Ba5Bi2O2 [C2/m] was studied in r2SCAN+rVV10 shifted to the HSE06 gap, where its b-axis refractive index at 589 nm equals 3.32, its refractive index at 589 nm at 37° to the c axis equals 3.73 and its n (λ = 589 nm, E at 52° to a) equals 4.21.
Within r2SCAN shifted to the HSE06 gap, BaCN2 [R-3m, No. 166] is found to have a refractive index for 589 nm light polarised normal to the c axis of 1.65 and a refractive index along the c axis at 589 nm of 2.13.
Fr2AgF6 [I4/mmm, No. 139] was studied in r2SCAN shifted to the HSE06 gap, where its refractive index for 589 nm light polarised normal to the c axis equals 1.69 and its refractive index along the c axis at 589 nm equals 1.61.
Within r2SCAN+rVV10 shifted to the HSE06 gap, Rb4As2Se5 [Cm, No. 8] is found to have a n (λ = 589 nm, E at 5° to a) of 2.07, a refractive index n for 589 nm light polarised almost normal to the a–b plane of 2.29 and a b-axis refractive index at 589 nm of 2.35.
Cs4BeH6 [Cm, No. 8] was studied in r2SCAN+rVV10 shifted to the HSE06 gap, where its refractive index at 589 nm at 9° to the c axis equals 1.74, its b-axis refractive index at 589 nm equals 1.75 and its refractive index at 589 nm nearly normal to the bc plane equals 1.75.
MnOSe [Pnma, No. 62] was studied in r2SCAN+rVV10 shifted to the HSE06 gap, where its a-axis refractive index at 589 nm equals 4.17, its b-axis refractive index at 589 nm equals 5.65 and its refractive index along the c axis at 589 nm equals 3.52.
Within r2SCAN shifted to the HSE06 gap + spin-orbit coupling, Ca4Bi2O [I4/mmm] is found to have a refractive index for 589 nm light polarised normal to the c axis of 3.41 and a refractive index along the c axis at 589 nm of 3.56.
Within r2SCAN+U shifted to the HSE06 gap, SrFe3Cr9O19 [P63/mmc, No. 194] is found to have a refractive index for 589 nm light polarised normal to the c axis of 2.65 and a refractive index along the c axis at 589 nm of 2.60.
Within r2SCAN shifted to the HSE06 gap, EuMnOS [P63mc, No. 186] is found to have a refractive index for 589 nm light polarised normal to the c axis of 2.52 and a refractive index along the c axis at 589 nm of 2.90.
matlockite-type PbIF was studied in r2SCAN+rVV10 shifted to the HSE06 gap, where its refractive index for 589 nm light polarised normal to the c axis equals 2.58 and its refractive index along the c axis at 589 nm equals 2.25.
C5H3Cl2HgI2N [C2/c, No. 15] was studied in r2SCAN+rVV10 shifted to the HSE06 gap, where its refractive index at 589 nm at 8° to the c axis equals 1.95, its b-axis refractive index at 589 nm equals 2.03 and its refractive index at 589 nm nearly normal to the bc plane equals 2.18.
Na2Pb3S4 [C2/m] was studied in r2SCAN shifted to the HSE06 gap + spin-orbit coupling, where its refractive index n for 589 nm light polarised almost normal to the a–b plane equals 3.04, its n (λ = 589 nm, E at 10° to a) equals 3.61 and its b-axis refractive index at 589 nm equals 3.82.
CeSiO4 [I41/amd] was studied in r2SCAN shifted to the HSE06 gap, where its refractive index for 589 nm light polarised normal to the c axis equals 2.20 and its refractive index along the c axis at 589 nm equals 2.25.
Within r2SCAN+rVV10 shifted to the HSE06 gap, C8H10 [P21/c] is found to have a b-axis refractive index at 589 nm of 1.63, a n (λ = 589 nm, E at 5° to a) of 1.78 and a refractive index n for 589 nm light polarised almost normal to the a–b plane of 1.88.
Within r2SCAN shifted to the HSE06 gap, Li2LaIO6 [R-3, No. 148] is found to have a refractive index for 589 nm light polarised normal to the c axis of 1.83 and a refractive index along the c axis at 589 nm of 1.89.
Within r2SCAN shifted to the HSE06 gap, CuOsF7 [Imma, No. 74] is found to have an a-axis refractive index at 589 nm of 1.66, a b-axis refractive index at 589 nm of 1.66 and a refractive index along the c axis at 589 nm of 1.64.